Calculated properties

[r²SCAN] TiNb2Al (No. 123): nearest neighbours (Nb–Nb) = 2.77 Å, nearest neighbours (Ti–Al) = 2.77 Å